Simulation summary

cubic AlCoRuZr [F-43m]
functional: r2SCAN meta-GGA
cell volume V (Z = 4): 232.6 Å³

trigonal Cs2I6TiW [P-3m1]
functional: PET-MAD-S 1.6 (machine-learned potential)
unit cell volume: 371.9 Å³
number of atoms in the cell: 10